First-principles data

Q: What does HSE06+D3 give for trigonal Hf2SnS4Se2 (P3m1)?
A: The unit cell volume (Z = 1) is 216.0 Å³.

Q: What does r²SCAN give for orthorhombic Mo2Ir2PtB5 (Imm2)?
A: The unit cell volume (Z = 2) is 214.8 Å³.

Q: What does r²SCAN give for orthorhombic TiFeBe4 (Cmmm)?
A: The unit-cell volume (Z = 2) is 120.8 Å³.

Task: estimate the PBEsol result for cubic CsKMnF6 (F-43m).
Answer: unit cell volume (36 atoms) 634.6 Å³